First-principles data

With optB88-vdW, we obtain for tantalum tungsten platinum selenide (Ta2WPtSe8) (P3m1) a unit cell volume (12 atoms) of 270.0 Å³. With LDA, we obtain for InSbSTe2 (R3m) a unit cell volume (hexagonal axes) of 410.1 Å³ and a number of atoms in the cell of 15. Calculations on Gd3Te2Se (P-3m1) with PET-OMat-S (machine-learned potential) (remark: not the ground state) yield a unit cell volume (Z = 1) of 173.0 Å³. With GGA-PBE, we obtain for hafnium zirconium tantalum oxide (HfZrTaO6) (P3m1) a unit cell volume of 97.63 Å³, a number of atoms in the cell of 9 and a volume per atom of 10.85 Å³. Calculations on tetragonal TaNi3 with PET-OMat-S (machine-learned potential) yield a unit cell volume of 98.50 Å³, a number of formula units Z of 2 and a volume per atom of 12.31 Å³. With r2SCAN+rVV10, we obtain for cesium magnesium hafnium telluride (Cs2MgHf2Te6) (C2/m) a unit cell volume of 821.0 Å³, a number of atoms in the cell of 22 and a volume per atom of 37.32 Å³. With r²SCAN, we obtain for Mn4FeGa (Cm) a unit cell volume (Z = 2) of 161.8 Å³. Calculations on barium titanium zirconium oxide (Ba2TiZrO6) (P4/mmm) with r²SCAN yield a unit cell volume of 137.8 Å³, a number of atoms in the cell of 10 and a volume per atom of 13.78 Å³. With r2SCAN+rVV10, we obtain for MnSe2 (R-3m) a unit cell volume (hexagonal axes, 9 atoms) of 193.5 Å³. Calculations on zirconium manganese iron silicide (Zr2MnFeSi2) (Pmc2_1) with r²SCAN yield a unit cell volume of 188.6 Å³ and a number of formula units Z of 2. Calculations on lithium indium selenide (LiIn5Se8) (F-43m) with r²SCAN yield a unit cell volume of 1461 Å³ and a number of formula units Z of 4. Calculations on HfTiGe2Si2 (F222) with GGA-PBEsol yield a unit cell volume (24 atoms) of 376.4 Å³. With r²SCAN, we obtain for yttrium silver sulfide (YAgS2) (Pnma) a unit cell volume (Z = 4) of 365.1 Å³. Calculations on lithium fluoride (Li2F) (P-3m1) with PET-OMAD-S (machine-learned potential) yield a unit cell volume (Z = 1) of 34.75 Å³. With r²SCAN, we obtain for Cu3InO3 (P-1) a unit cell volume (Z = 6) of 562.0 Å³ and a volume per atom of 13.38 Å³. With r²SCAN, we obtain for DyVO4 (I41/a) a unit cell volume (24 atoms) of 282.2 Å³. Calculations on aluminum vanadium sulfide (AlV4S8) (F-43m) with PBE+D3 yield a unit cell volume (Z = 4) of 863.7 Å³. With r²SCAN, we obtain for RbLaSTe (R3m) a unit cell volume (hexagonal axes) of 428.6 Å³, a number of atoms in the cell of 12 and a volume per atom of 35.71 Å³. Calculations on cesium lead tribromide (Cmcm) with PET-MAD-S 1.6 (machine-learned potential) yield a unit cell volume of 777.3 Å³, a number of formula units Z of 4 and a volume per atom of 38.87 Å³. Calculations on CdPbGeO4 (Pmc2_1) with r2SCAN+rVV10 yield a unit cell volume (Z = 2) of 192.1 Å³ and a volume per atom of 13.72 Å³. With HSE, we obtain for KBaPbTaO6 (F-43m) a unit cell volume (40 atoms) of 564.4 Å³ and a volume per atom of 14.11 Å³. With r2SCAN+rVV10, we obtain for GdHBr (R-3m) a unit cell volume (hexagonal axes) of 376.2 Å³, a number of formula units Z of 6 and a volume per atom of 20.90 Å³. With r²SCAN, we obtain for ZnSiO3 (Pnma) a unit cell volume (Z = 4) of 165.1 Å³. Calculations on LiGaGeO4 (I-4) with r²SCAN yield a unit cell volume of 174.3 Å³ and a number of formula units Z of 2. With PET-OMat-S (machine-learned potential), we obtain for Fe3Co5Pt8 (Amm2) a unit cell volume of 422.5 Å³, a number of atoms in the cell of 32 and a volume per atom of 13.20 Å³. Calculations on bismuth manganese telluride (Bi6MnTe10) (R-3m) with r2SCAN+rVV10 yield a unit cell volume (hexagonal axes) of 1720 Å³ and a number of atoms in the cell of 51. Calculations on magnesium nickel oxide (MgNi2O3) (P-3m1) with GGA-PBEsol yield a unit cell volume (Z = 1) of 53.07 Å³. Calculations on C6H4F4Cl2N2 (P-1) with r2SCAN+D3(BJ) yield a unit cell volume (Z = 1) of 231.0 Å³. With SCAN+rVV10, we obtain for Na3Sr3Sb2Bi (P-62m) a unit cell volume (9 atoms) of 287.0 Å³. Calculations on manganese bismuth telluride (MnBi2Te4) (R-3m) with optB88-vdW yield a unit cell volume (hexagonal axes) of 695.6 Å³, a number of formula units Z of 3 and a volume per atom of 33.13 Å³. With MACE-MPA-0+D3(BJ) (machine-learned potential), we obtain for Y2S2Se (Imm2) a unit cell volume of 260.9 Å³ and a number of atoms in the cell of 10. With r2SCAN+U, we obtain for chromium fluoride (Cr5F12) (C222) a unit cell volume (Z = 2) of 471.6 Å³.